First-principles data

Q: What does HSE give for a zirconium atom occupying a holmium lattice site in HoAl₃(BO₃)₄ (R32) (remark: 4f levels left out)?
A: The (2-/3-) CTL above the VBM is 7.35 eV and the (2-/3-) CTL below the CBM is 0.18 eV.